With DFT-HSE06, we obtain for Nb on Zr's site in Hf3ZrO8 (I-42m) a zero phonon line (hole capture at charge 0) of 3.83 eV, a relaxation energy (hole capture at charge 0) of 1.13 eV, a mean phonon energy (hole capture at charge 0) of 70 meV, a lower bound on the Huang Rhys factor (hole capture at charge 0) of 16.3, a classical barrier to nonradiative capture (hole capture at charge 0) of 1.61 eV and an emission peak if radiative (hole capture at charge 0) of 2.70 eV. Calculations on a hydrogen interstitial defect in altaite (lead telluride) with r2SCAN+rVV10 with HSE06 band edges yield a zero phonon line (electron capture at charge 0) of 0.80 eV and a classical barrier to nonradiative capture (electron capture at charge 0) of 0.00 eV.